Calculated properties

Task: estimate the r2SCAN+rVV10 with HSE06 band edges result for tetragonal CuGaTe$_{2}$(110) on a tetragonal CuInSe$_{2}$(110) substrate (remark: this method missed its lab check).
Answer: barrier height for electrons going from CuInSe$_{2}$ to CuGaTe$_{2}$ 0.96 eV

Task: estimate the r2SCAN+rVV10 with HSE06 band edges result for R-3c LaAlO3(10-14) on R3c BiAlO3(11-20).
Answer: barrier height for electrons going from BiAlO$_{3}$ to LaAlO$_{3}$ 1.34 eV

Q: What does r2SCAN+rVV10 with HSE06 band edges give for I-42d CuAlS2(110) on I-42d CuGaS2(110) (remark: this method missed its lab check)?
A: The barrier height for electrons going from CuGaS$_{2}$ to CuAlS$_{2}$ is 0.65 eV.

Task: estimate the r2SCAN+rVV10 result for cubic ZnSe(100) on a cubic GaAs(100) substrate, lattice match 2 (remark: this method missed its lab check).
Answer: barrier height for electrons going from GaAs to ZnSe 0.41 eV
Experimentally, the interface of ZnSe with GaAs has a conduction band offset of 0.26 eV (in size, (001) face, ZnSe on GaAs(001), Zn-rich interface, photoemission).

Q: What does HSE06 hybrid DFT give for cubic ZnSe(110) on a cubic ZnS(110) substrate (remark: this method missed its lab check)?
A: The barrier height for electrons going from ZnS to ZnSe is -0.34 eV.

Task: estimate the r2SCAN+rVV10 with HSE06 band edges result for trigonal SrMg$_{2}$Bi$_{2}$(0001) on a cubic GaAs(111)B substrate.
Answer: barrier height for electrons going from GaAs to SrMg$_{2}$Bi$_{2}$ -0.60 eV

Task: estimate the r2SCAN+rVV10 with dielectric-dependent hybrid r2SCAN band edges result for Fd-3m Si(110) on F-43m GaP(110) (remark: this method missed its lab check).
Answer: barrier height for electrons going from GaP to Si -0.74 eV
As measured, the interface of Si with GaP has a conduction band offset of 0.33 eV (in size, (110) face, amorphous or crystalline Si on GaP(110), photoemission).

Task: estimate the HSE06 hybrid DFT result for cubic BP(110) on a SiC(110) (F$\bar{4}$3m) substrate (remark: this method missed its lab check).
Answer: barrier height for electrons going from SiC to BP 1.29 eV